{"formula": "Cd3ZnS3Se", "sg": "P3m1", "xc": "DFT (PBEsol)", "unit cell volume [Å³]": 192.7, "number of formula units Z": 1}